At the r2SCAN meta-GGA level, Ti on Al's site in amorphous AlN (mean over sites) (remark: the same calculation in HSE06 failed its lab check in oxides; a learned potential made the glass) shows a (1+/0) charge transition level above the VBM of 2.15 eV and a (0/1−) charge transition level above the VBM of 2.57 eV.

At the DD-RSH-CAM level, F on O's site in B6O in R-3m shows a (1+/0) charge transition level above the VBM of 2.75 eV, a (1+/0) charge transition level below the CBM of 0.40 eV, a (0/1−) charge transition level above the VBM of 2.88 eV and a (0/1−) charge transition level below the CBM of 0.26 eV.